Simulation summary

MgCa2BaSi2O8 (space group P-3) was studied in r2SCAN, where its average static dielectric constant equals 12.4, its average polar optical phonon energy ħω_po equals 58 meV and its average phonon energy equals 51 meV. Experimentally, CaMgC2O6 (R-3) has a static permittivity of 6.8 (dolomite, mean value for natural mineral). Within r2SCAN, dolomite CaMgC2O6 (space group R-3) is found to have an average static dielectric constant of 7.4, an average polar optical phonon energy ħω_po of 62 meV and an average phonon energy of 71 meV.